Pbam Ru5Si3(100) on I4/mcm Zr2Ni(101) was studied in r²SCAN+rVV10, where its work of separation equals 4.94 J/m², its shortest distance across equals 2.14 Å and its contact potential equals 0.99 eV. Within r²SCAN+rVV10, Pnma Tl2BeF4(011) on Pnma CuSbS2(001) is found to have a work of separation of 0.33 J/m², a shortest distance across of 2.19 Å and an interface dipole of -0.51 eV. P63/mmc Mg(0001) on Pm-3m BaMoO3(111) was studied in r²SCAN+rVV10, where its work of separation equals 1.58 J/m², its shortest distance across equals 2.24 Å and its contact potential equals -0.134 eV. Pd(111) on InTaO4(−111) (wolframite structure) was studied in r²SCAN+rVV10 (remark: this method failed a lab check: a work of adhesion's change between two substrates), where its work of separation equals 1.25 J/m², its work of adhesion (at most twice the metal's surface energy) equals 1.25 J/m² and its contact angle equals 110 degrees. Within r²SCAN+rVV10, an I4/mcm Hf2Ge(101)/4H SiC(11-20) stack (remark: this method failed a lab check: work of separation) is found to have a work of separation of 3.17 J/m². Within r²SCAN+rVV10, an I4_1/amd Mo2N(001)/F-43m ZnSe(110) stack (remark: this method failed a lab check: work of separation) is found to have a work of separation of 1.40 J/m². a Pm-3m NiAl(110)/Pnma CuSbS2(001) stack was studied in r²SCAN+rVV10 (remark: this method failed a lab check: work of separation), where its work of separation equals 1.28 J/m². Within r²SCAN+rVV10, a P-3m1 PtTe2(0001)/Fm-3m TiN(100) stack is found to have a work of separation of 0.797 J/m², a shortest distance across of 2.96 Å and a contact potential of 1.73 eV. Within r²SCAN+rVV10, CuAu(101) on TiO2-ended BaTiO3(001) (cubic perovskite type) (remark: this method failed a lab check: a work of adhesion's change between two substrates) is found to have a work of separation of 1.16 J/m², a work of adhesion (at most twice the metal's surface energy) of 1.16 J/m² and a contact angle of 100 degrees. Within r²SCAN+rVV10, P6/mmm YGa2(0001) on P63/mmc WSe2(0001) (remark: this method failed a lab check: work of separation) is found to have a work of separation of 1.15 J/m². Within r²SCAN+rVV10, Pmc21 ScAlN2(010) [wurtzite (10-10)] on Fm-3m PbSe(100) is found to have a work of separation of 1.21 J/m², a shortest distance across of 2.39 Å and an interface dipole of -1.33 eV. a Pm-3m NdHg(110)/P-3m1 CaCd2As2(0001) stack was studied in r²SCAN+rVV10 (remark: this method failed a lab check: work of separation), where its work of separation equals 1.49 J/m². a P4_2/nmc HgI2(001)/Pm-3m CsPbF3(100) stack was studied in r²SCAN+rVV10, where its work of separation equals 0.157 J/m², its shortest distance across equals 3.33 Å and its interface dipole equals 0.348 eV. a R-3m Bi2Te2S(0001)/R-3m Ge4As2Te7(0001) stack was studied in r²SCAN+rVV10, where its work of separation equals 0.32 J/m² and its shortest distance across equals 3.93 Å. a Pm-3m CoAl(110)/P4/nmm SmSF(001) stack was studied in r²SCAN+rVV10 (remark: this method failed a lab check: work of separation), where its work of separation equals 1.34 J/m². an Im-3m Fe(110)/Pm-3m KZnF3(110) stack, fit 2 was studied in r²SCAN+rVV10 (remark: this method failed a lab check: work of separation), where its work of separation equals 1.23 J/m².